Computed values

When GaN (2H, P63mc) is measured, the band gap is 3.39 eV (direct). We ran G0W0 from r²SCAN on gallium(III) nitride (Pm-3n, cubic) and found that its minimum direct G0W0 band gap (r2SCAN starting point) is 3.09 eV and its minimum direct gap minus fundamental gap from G0W0 on top of r2SCAN is 0.00 eV.